Calculated properties

r²SCAN gives triclinic ordered Mg0.8Zn0.2O in P-1, triclinic a density of 4.30 g/cm³, an energy above competing phases of 18 meV/atom and a cohesive energy of 4.94 eV/atom.
r²SCAN+rVV10 predicts that roubaultite (Cu2U3O8(CO3)2(OH)2·4H2O) has an elastic constant (C24) of 14.7 GPa, an elastic constant (C25) of 7.2 GPa, an elastic constant (C26) of 9.0 GPa, an elastic constant (C34) of 9.7 GPa, an elastic constant (C35) of 10.0 GPa and an elastic constant (C36) of 8.2 GPa.
r²SCAN gives cubic ordered NiAl1.5In0.5 in Pn-3m, cubic a highest zone-centre vibration of the computed cell of 296.6 cm⁻¹ and an energy of mixing from NiIn2 and NiAl2 in the Fm-3m structure of 63.23 meV/atom.
r²SCAN gives tetragonal BaCaLa2Ni in P4/mmm, tetragonal a field gradient Vzz (Ni) of -10.6 ×10²¹ V/m², a field gradient's asymmetry (Ni) of 0.00, a quadrupole coupling size (Ni) of 41.4 MHz and a highest NQR line (Ni) of 20.7 MHz.
r²SCAN predicts that a (101) slab of orthorhombic YRhGa in Pnma, orthorhombic (terminated by YRh over Y) has a work function of 3.07 eV.
HSE06 predicts that triclinic C18H10BF2N3 in P-1, triclinic has a theoretical band gap of 2.02 eV.
r²SCAN gives orthorhombic Pd2Cu2Au7 in Immm, orthorhombic an electrons per atom (filled shells, Pd 4d) of 9.5, a band centre from the Fermi level (filled shells, Pd 4d) of -2.53 eV, an electrons per atom (filled shells, Cu 3d) of 9.8, a band centre from the Fermi level (filled shells, Cu 3d) of -2.36 eV, an electrons per atom (filled shells, Au 5d) of 9.8 and a band centre from the Fermi level (filled shells, Au 5d) of -4.19 eV.
r²SCAN gives trigonal LiLaZn2Ge2 in P-3m1, trigonal a mean Bader charge (Li) of 0.87 e, a mean Bader charge (La) of 1.48 e, a mean Bader charge (Zn) of -0.02 e and a mean Bader charge (Ge) of -1.16 e.
r²SCAN predicts that cubic La2Pd2O7 in Fd-3m, cubic has a bulk over shear modulus of 2.29, a longitudinal sound speed of 6.38 km/s, a transverse sound speed of 3.36 km/s, a mean sound speed of 3.75 km/s, a Debye temperature of 473 K and a minimum lattice thermal conductivity of 1.3 W/(m K).
r²SCAN + SOC predicts that C11H11F5O3S in P-1 has a valence spin splitting of 0.00 meV, a valence spin splitting coefficient α of 0.00 eV Å, a conduction spin splitting of 0.00 meV and a conduction spin splitting coefficient α of 0.00 eV Å.
MACE-MPA-0 (machine-learned potential) gives cubic Nb3Co in Pm-3n, cubic a lowest optical phonon at the zone centre (negative if imaginary) of 134.8 cm⁻¹.
r²SCAN predicts that monoclinic La2Ag3Al in Cm, monoclinic has a reflectance (450 nm) of 50 %, a reflectance (550 nm) of 58 %, a reflectance (633 nm) of 61 % and a reflectance (650 nm) of 61 %.
r²SCAN predicts that monoclinic TiIr2 in C2/m, monoclinic has a density of states within about 0.4 eV of the Fermi level of 0.563 states/eV per atom.
PBEsol+DMFT gives tetragonal Ni4Ga3Ge in P4/mmm, tetragonal a theoretical band gap of 0.00 eV.
PBEsol predicts that rhombohedral Cd2Mg5O7 in R3m, rhombohedral (remark: without LO-TO splitting) has a top optical phonon of 663 cm-1.
HSE06 predicts that tetragonal Ga4Si in I4/m, tetragonal has an energy of formation of 0.22 eV/atom.
r²SCAN+D3(BJ) gives trigonal Sn3S2Se4 in P-3m1, trigonal (ordered P-3m1 structure with 33% unlike-atom pairs) an energy of formation of -0.48 eV/atom.
r²SCAN gives VCr2C in Cmcm a states at the Fermi level of 0.72 per eV per atom.
r²SCAN+rVV10 gives tetragonal K3Cd2Cl7 in I4/mmm, tetragonal a mean electron mass of 0.49 m_e.
r²SCAN gives wurtzite-derived orthorhombic ZnSnN2 in Pna21, orthorhombic an electron mass (along c) of 0.080 m_e, an electron mass (along b) of 0.084 m_e and an electron mass (along a) of 0.086 m_e.
r²SCAN+U predicts that monoclinic MnP2O6 in C2/c, monoclinic (600 K) has a lattice thermal conductivity of 2.4 W/(m K), an isotopically pure lattice thermal conductivity of 2.4 W/(m K), a lattice thermal conductivity in 100 nm grains of 2.2 W/(m K), a lattice thermal diffusivity of 0.81 mm²/s, an isochoric heat capacity of 2.91 MJ/(m³ K) and a heat capacity weighted anharmonic linewidth percent of frequency of 4.9.
PBEsol predicts that tetragonal SrHgIn2Ge in I4mm, tetragonal (-0.8% equibiaxial strain in (110)) (remark: doubtful) has a density of states within about 0.2 eV of the Fermi level of 0.309 states/eV per atom.
r²SCAN gives TbGa3 in P63/mmc a plasma energy of 4.6 eV, a root mean square Fermi speed of 0.79 ×10⁶ m/s, a coupling weighted logarithmic mean phonon energy of 14 meV, a coupling weighted root mean square phonon energy of 16 meV, a lambda times mean square phonon energy of 92 meV² and a phonon energy below which half of lambda lies of 15 meV.
r²SCAN gives orthorhombic Sr3Ga3Si2 in Cmcm, orthorhombic a shear modulus of 35.5 GPa, a Young's modulus of 85.5 GPa, a Poisson ratio of 0.20, a density of 4.28 g/cm³, a hydrostatic bulk modulus of 47.9 GPa and a universal anisotropy index of 0.17.